{"compound": "Rh3DySi2", "space_group": "P6/mmm", "method": "r²SCAN", "remark": "metallic, and in good metals electrons carry most of the heat", "bulk over shear modulus": 1.74, "longitudinal sound speed [km/s]": 6.07, "transverse sound speed [km/s]": 3.47, "mean sound speed [km/s]": 3.85, "Debye temperature [K]": 457, "minimum lattice thermal conductivity [W/(m K)]": 1.1}
{"compound": "Tutton salt Rb2Zn(SeO4)2·6H2O", "method": "r²SCAN", "bulk over shear modulus": 2.73, "longitudinal sound speed [km/s]": 3.66, "transverse sound speed [km/s]": 1.82, "mean sound speed [km/s]": 2.04, "Debye temperature [K]": 268, "minimum lattice thermal conductivity [W/(m K)]": 0.79}
{"compound": "AgCo2Sc3", "space_group": "P4/mmm", "method": "r²SCAN", "remark": "metallic, and in good metals electrons carry most of the heat", "bulk over shear modulus": 1.85, "longitudinal sound speed [km/s]": 5.23, "transverse sound speed [km/s]": 2.93, "mean sound speed [km/s]": 3.26, "Debye temperature [K]": 378, "minimum lattice thermal conductivity [W/(m K)]": 0.93}
{"compound": "PbRb4O4", "space_group": "P-1", "method": "r²SCAN", "bulk over shear modulus": 2.70, "longitudinal sound speed [km/s]": 3.15, "transverse sound speed [km/s]": 1.57, "mean sound speed [km/s]": 1.76, "Debye temperature [K]": 183, "minimum lattice thermal conductivity [W/(m K)]": 0.43}
{"compound": "Ru2Zr2Sc", "space_group": "Cmcm", "method": "r²SCAN", "remark": "metallic, and in good metals electrons carry most of the heat", "bulk over shear modulus": 1.94, "longitudinal sound speed [km/s]": 5.53, "transverse sound speed [km/s]": 3.05, "mean sound speed [km/s]": 3.40, "Debye temperature [K]": 385, "minimum lattice thermal conductivity [W/(m K)]": 0.93}
{"compound": "NaBH4", "space_group": "P42/nmc", "method": "r²SCAN", "bulk over shear modulus": 1.82, "longitudinal sound speed [km/s]": 5.73, "transverse sound speed [km/s]": 3.22, "mean sound speed [km/s]": 3.59, "Debye temperature [K]": 515, "minimum lattice thermal conductivity [W/(m K)]": 1.6}
{"compound": "Cd2MgS3", "space_group": "Imm2", "method": "r²SCAN", "bulk over shear modulus": 3.28, "longitudinal sound speed [km/s]": 4.65, "transverse sound speed [km/s]": 2.16, "mean sound speed [km/s]": 2.44, "Debye temperature [K]": 250, "minimum lattice thermal conductivity [W/(m K)]": 0.59}
{"compound": "Ca4YZn5", "space_group": "P4/mmm", "method": "r²SCAN", "remark": "metallic, and in good metals electrons carry most of the heat", "bulk over shear modulus": 1.56, "longitudinal sound speed [km/s]": 4.36, "transverse sound speed [km/s]": 2.56, "mean sound speed [km/s]": 2.84, "Debye temperature [K]": 293, "minimum lattice thermal conductivity [W/(m K)]": 0.63}
{"compound": "CuPdZr2", "space_group": "Amm2", "method": "r²SCAN", "remark": "metallic, and in good metals electrons carry most of the heat", "bulk over shear modulus": 5.17, "longitudinal sound speed [km/s]": 4.63, "transverse sound speed [km/s]": 1.82, "mean sound speed [km/s]": 2.06, "Debye temperature [K]": 232, "minimum lattice thermal conductivity [W/(m K)]": 0.66}
{"compound": "InAu2Ca3", "space_group": "P4/mmm", "method": "r²SCAN", "remark": "metallic, and in good metals electrons carry most of the heat", "bulk over shear modulus": 1.92, "longitudinal sound speed [km/s]": 3.44, "transverse sound speed [km/s]": 1.91, "mean sound speed [km/s]": 2.12, "Debye temperature [K]": 216, "minimum lattice thermal conductivity [W/(m K)]": 0.47}
{"compound": "SnNb4C2N", "space_group": "P-6m2", "method": "r²SCAN", "remark": "metallic, and in good metals electrons carry most of the heat", "bulk over shear modulus": 2.07, "longitudinal sound speed [km/s]": 6.60, "transverse sound speed [km/s]": 3.57, "mean sound speed [km/s]": 3.99, "Debye temperature [K]": 498, "minimum lattice thermal conductivity [W/(m K)]": 1.3}
{"compound": "LaPt3Sn", "space_group": "I4mm", "method": "r²SCAN", "remark": "metallic, and in good metals electrons carry most of the heat", "bulk over shear modulus": 3.08, "longitudinal sound speed [km/s]": 3.75, "transverse sound speed [km/s]": 1.79, "mean sound speed [km/s]": 2.01, "Debye temperature [K]": 217, "minimum lattice thermal conductivity [W/(m K)]": 0.53}
{"compound": "Sc2CoAu", "space_group": "P4/mmm", "method": "r²SCAN", "remark": "metallic, and in good metals electrons carry most of the heat", "bulk over shear modulus": 2.04, "longitudinal sound speed [km/s]": 4.70, "transverse sound speed [km/s]": 2.56, "mean sound speed [km/s]": 2.86, "Debye temperature [K]": 327, "minimum lattice thermal conductivity [W/(m K)]": 0.81}
{"compound": "In3La", "space_group": "P6_3/mmc", "experimental value": "In3La (AuCu3 type, Pm-3m): Debye temperature 170 K (calorimetric, specific heat)", "method": "r²SCAN", "remark": "metallic, and in good metals electrons carry most of the heat", "bulk over shear modulus": 1.92, "longitudinal sound speed [km/s]": 3.57, "transverse sound speed [km/s]": 1.98, "mean sound speed [km/s]": 2.21, "Debye temperature [K]": 219, "minimum lattice thermal conductivity [W/(m K)]": 0.46}
{"compound": "CsLiBr2", "space_group": "P4/nmm", "method": "r²SCAN+rVV10", "bulk over shear modulus": 2.41, "longitudinal sound speed [km/s]": 2.71, "transverse sound speed [km/s]": 1.40, "mean sound speed [km/s]": 1.57, "Debye temperature [K]": 146, "minimum lattice thermal conductivity [W/(m K)]": 0.30}
{"compound": "MoPt7", "space_group": "I4/mmm", "method": "r²SCAN", "remark": "metallic, and in good metals electrons carry most of the heat", "bulk over shear modulus": 3.28, "longitudinal sound speed [km/s]": 4.39, "transverse sound speed [km/s]": 2.05, "mean sound speed [km/s]": 2.30, "Debye temperature [K]": 276, "minimum lattice thermal conductivity [W/(m K)]": 0.77}
{"compound": "Bi2Pd9Mn", "space_group": "P4/mmm", "method": "r²SCAN", "remark": "metallic, and in good metals electrons carry most of the heat", "bulk over shear modulus": 2.94, "longitudinal sound speed [km/s]": 4.23, "transverse sound speed [km/s]": 2.05, "mean sound speed [km/s]": 2.30, "Debye temperature [K]": 269, "minimum lattice thermal conductivity [W/(m K)]": 0.72}
{"compound": "Ga5Cu7Zr", "space_group": "Imm2", "method": "r²SCAN", "remark": "metallic, and in good metals electrons carry most of the heat", "bulk over shear modulus": 1.84, "longitudinal sound speed [km/s]": 5.34, "transverse sound speed [km/s]": 3.00, "mean sound speed [km/s]": 3.34, "Debye temperature [K]": 416, "minimum lattice thermal conductivity [W/(m K)]": 1.1}
{"compound": "Nb2Nd4Na2K2O13", "space_group": "C2/c", "method": "r²SCAN", "bulk over shear modulus": 1.99, "longitudinal sound speed [km/s]": 5.39, "transverse sound speed [km/s]": 2.96, "mean sound speed [km/s]": 3.29, "Debye temperature [K]": 394, "minimum lattice thermal conductivity [W/(m K)]": 1.0}
{"compound": "CuLaCa", "space_group": "Cmcm", "method": "r²SCAN", "remark": "metallic, and in good metals electrons carry most of the heat", "bulk over shear modulus": 2.63, "longitudinal sound speed [km/s]": 3.05, "transverse sound speed [km/s]": 1.53, "mean sound speed [km/s]": 1.72, "Debye temperature [K]": 163, "minimum lattice thermal conductivity [W/(m K)]": 0.34}
{"compound": "TiAl2Sr3O9", "space_group": "P-3m1", "method": "r²SCAN", "remark": "metallic, and in good metals electrons carry most of the heat", "bulk over shear modulus": 1.86, "longitudinal sound speed [km/s]": 7.71, "transverse sound speed [km/s]": 4.31, "mean sound speed [km/s]": 4.80, "Debye temperature [K]": 637, "minimum lattice thermal conductivity [W/(m K)]": 1.8}
{"compound": "Zn2Rh4Ba3", "space_group": "C2/m", "method": "r²SCAN", "remark": "metallic, and in good metals electrons carry most of the heat", "bulk over shear modulus": 2.96, "longitudinal sound speed [km/s]": 3.39, "transverse sound speed [km/s]": 1.64, "mean sound speed [km/s]": 1.84, "Debye temperature [K]": 190, "minimum lattice thermal conductivity [W/(m K)]": 0.45}
{"compound": "Ir2RhHf", "space_group": "P4/mmm", "method": "r²SCAN", "remark": "metallic, and in good metals electrons carry most of the heat", "bulk over shear modulus": 1.81, "longitudinal sound speed [km/s]": 5.17, "transverse sound speed [km/s]": 2.92, "mean sound speed [km/s]": 3.24, "Debye temperature [K]": 390, "minimum lattice thermal conductivity [W/(m K)]": 1.0}
{"compound": "VO(SeO3)", "space_group": "P21/c", "method": "r²SCAN+U", "bulk over shear modulus": 1.79, "longitudinal sound speed [km/s]": 5.08, "transverse sound speed [km/s]": 2.87, "mean sound speed [km/s]": 3.20, "Debye temperature [K]": 406, "minimum lattice thermal conductivity [W/(m K)]": 1.1}
{"compound": "beta-platinum(II) iodide", "method": "r²SCAN+rVV10", "bulk over shear modulus": 1.63, "longitudinal sound speed [km/s]": 2.08, "transverse sound speed [km/s]": 1.21, "mean sound speed [km/s]": 1.34, "Debye temperature [K]": 125, "minimum lattice thermal conductivity [W/(m K)]": 0.25}
{"compound": "RhNiTe4", "space_group": "C2/m", "method": "r²SCAN+rVV10", "remark": "metallic, and in good metals electrons carry most of the heat", "bulk over shear modulus": 2.07, "longitudinal sound speed [km/s]": 3.37, "transverse sound speed [km/s]": 1.83, "mean sound speed [km/s]": 2.04, "Debye temperature [K]": 212, "minimum lattice thermal conductivity [W/(m K)]": 0.48}
{"compound": "Pd3SrBa7", "space_group": "Cm", "method": "r²SCAN+rVV10", "remark": "metallic, and in good metals electrons carry most of the heat", "bulk over shear modulus": 2.33, "longitudinal sound speed [km/s]": 2.17, "transverse sound speed [km/s]": 1.13, "mean sound speed [km/s]": 1.27, "Debye temperature [K]": 104, "minimum lattice thermal conductivity [W/(m K)]": 0.19}
{"compound": "ZnMg3O4", "space_group": "Pm-3m", "method": "r²SCAN", "bulk over shear modulus": 1.46, "longitudinal sound speed [km/s]": 8.62, "transverse sound speed [km/s]": 5.16, "mean sound speed [km/s]": 5.71, "Debye temperature [K]": 805, "minimum lattice thermal conductivity [W/(m K)]": 2.4}
{"compound": "V2CaO4", "space_group": "P2_1/m", "method": "r²SCAN+U", "bulk over shear modulus": 1.99, "longitudinal sound speed [km/s]": 7.36, "transverse sound speed [km/s]": 4.04, "mean sound speed [km/s]": 4.50, "Debye temperature [K]": 586, "minimum lattice thermal conductivity [W/(m K)]": 1.6}
{"compound": "HfSc5C4", "space_group": "C2/m", "method": "r²SCAN", "remark": "metallic, and in good metals electrons carry most of the heat", "bulk over shear modulus": 1.36, "longitudinal sound speed [km/s]": 7.00, "transverse sound speed [km/s]": 4.27, "mean sound speed [km/s]": 4.71, "Debye temperature [K]": 562, "minimum lattice thermal conductivity [W/(m K)]": 1.4}
{"compound": "Al2Ga2AgMg2", "space_group": "C2/m", "method": "r²SCAN", "remark": "metallic, and in good metals electrons carry most of the heat", "bulk over shear modulus": 4.23, "longitudinal sound speed [km/s]": 4.17, "transverse sound speed [km/s]": 1.77, "mean sound speed [km/s]": 2.00, "Debye temperature [K]": 222, "minimum lattice thermal conductivity [W/(m K)]": 0.60}
{"compound": "Ta2Pd9Ga", "space_group": "P4/mmm", "method": "r²SCAN", "remark": "metallic, and in good metals electrons carry most of the heat", "bulk over shear modulus": 2.57, "longitudinal sound speed [km/s]": 4.92, "transverse sound speed [km/s]": 2.49, "mean sound speed [km/s]": 2.79, "Debye temperature [K]": 336, "minimum lattice thermal conductivity [W/(m K)]": 0.90}